Simulation summary

With r2SCAN, we obtain for tetragonal AuMn2Zr3 (P4/mmm) a magnetic moment of 0.8 μ_B/atom. With r2SCAN, we obtain for tetragonal NiPd2Fe4Mn (P4/mmm) (uniaxial strain ∥ [100]: +1.2%) a magnetic moment of 2.1 μ_B/atom. Calculations on rhombohedral HfNi2GeO6 (R3) with r²SCAN+U yield a magnetic moment of 0.0 μ_B/atom. With r2SCAN, we obtain for monoclinic Be2Cu2O5 (P2_1) (remark: the magnetic order is undecided) a magnetic moment of 0.0 μ_B/atom. Calculations on Ba3PuSb2O9 (P-3m1) with r2SCAN yield a magnetic moment of 0.0 μ_B/atom. Calculations on tetragonal SnBaK2Te4 (I-42m) with r²SCAN+rVV10 yield a magnetic moment of 0.0 μ_B/atom. Calculations on orthorhombic CrThS3(001) (Pnma) (5.8 Å thick film) with PBEsol (remark: not the ground state) yield a magnetic moment of 0.8 μ_B/atom. With r²SCAN+U+rVV10, we obtain for orthorhombic MoAg3Cl8 (C222) a magnetic moment of 0.1 μ_B/atom. With r2SCAN, we obtain for orthorhombic AlCo4Mn3 (Cmmm) ((001) biaxial strain, ε = +2.25%) a magnetic moment of 1.5 μ_B/atom. With r2SCAN, we obtain for CaNd3Ru4O12 (Pm) (remark: 4f moments left out) a magnetic moment of 0.2 μ_B/atom. With r²SCAN+U, we obtain for monoclinic V2Sc2MgO8 (C2) a magnetic moment of 0.2 μ_B/atom. Calculations on MnI2 (C2/m) with rVV10 yield a magnetic moment of 0.0 μ_B/atom.